Within r2SCAN, MgHg3S4 (I-42m, #121) (remark: without LO-TO splitting) is found to have a highest zone-center phonon of 337 cm⁻¹.
YPSe4 (P-1, #2) (at p = 1.5 GPa) was studied in r²SCAN+D3(BJ) (remark: without LO-TO splitting), where its highest zone-center phonon equals 478 cm⁻¹.